Computed values

| Crystal | Space group | Functional | Result |
|---|---|---|---|
| Nb$_3$IrNi$_2$ | #123 | HSE06 | unit cell volume (6 atoms) 87.57 Å³ |
| Ca$_2$Ga$_2$Se$_5$ | #164 | r2SCAN+D3(BJ) | unit cell volume (9 atoms) 232.1 Å³ |
| Pd$_2$Pt$_2$Ge | #6 | r2SCAN | unit cell volume 79.63 Å³; number of atoms in the cell 5; volume per atom 15.93 Å³ |
| La$_2$Au$_3$ZnSn$_4$ | #115 | r2SCAN | unit cell volume (Z = 1) 241.5 Å³ |
| SnPO$_3$F | #1 | PBEsol | unit cell volume 201.4 Å³; number of atoms in the cell 12 |
| Li$_4$H$_3$O$_3$Br | #11 | PW91 | unit cell volume 274.5 Å³; number of atoms in the cell 22; volume per atom 12.48 Å³ |
| NiPtCuGa | #47 | r2SCAN | unit cell volume (Z = 1) 50.92 Å³ |
| Pd3Nb2Te8 | Pbam | PBEsol | unit cell volume (Z = 2) 679.9 Å³ |
| Mn2PN3 | Cmc21 | r2SCAN | unit cell volume (24 atoms) 263.3 Å³ |
| PbZnSnSe$_4$ | #82 | PET-MAD-S 1.6+D3(BJ) (machine-learned potential) | unit cell volume (Z = 2) 429.1 Å³ |
| Ag$_2$HgGeSe$_4$ | #82 | PBEsol | unit cell volume (16 atoms) 413.9 Å³; volume per atom 25.87 Å³ |
| Hf$_2$PtSi$_2$ | #71 | r2SCAN+rVV10 | unit cell volume 163.2 Å³; number of atoms in the cell 10; volume per atom 16.32 Å³ |
| Ba$_2$NBr | #166 | PBE+D3(BJ) | unit cell volume (hexagonal axes, 12 atoms) 348.9 Å³ |
| VSi$_2$C$_3$ | #156 | r2SCAN | unit cell volume 64.70 Å³; number of atoms in the cell 6 |
| Cs$_2$AgFe$_3$F$_{12}$ | #2 | r2SCAN+U | unit cell volume (18 atoms) 297.0 Å³ |
| Sc$_2$AlSe | #166 | PBEsol | unit cell volume (hexagonal axes, 12 atoms) 245.4 Å³ |